DFT results

ClGaS₃Sb₂Se (#11) by r2SCAN+rVV10 -> cell volume V (16 atoms) 415.0 Å³
CaHf₂O₆Sr (#123) by LDA+U -> unit cell volume 133.1 Å³, number of atoms in the cell 10, volume per atom 13.31 Å³
In₂PSb (#31) by PBE -> volume of the conventional unit cell 249.0 Å³, number of atoms in the cell 8
tetragonal indium monotelluride (#140) by PET-MAD-S 1.6 (machine-learned potential) -> volume of the conventional unit cell 530.6 Å³, number of atoms in the cell 16
BaPAs (P21/m) by PBEsol -> volume of the conventional unit cell (Z = 2) 156.4 Å³
As₄LaSr₂Ta (#12) by PBE -> unit cell volume (16 atoms) 427.2 Å³
Fe7C3 (Pnma) by AM05 -> unit cell volume 345.2 Å³, number of formula units Z 4, volume per atom 8.630 Å³
Ce₅N₆Th (#12) by r2SCAN -> volume of the unit cell 400.1 Å³, number of formula units Z 2